First-principles data

Within r2SCAN, orthorhombic Hf2ThN4 (space group Cmcm, no. 63) is found to have a formation energy of -1.90 eV per atom.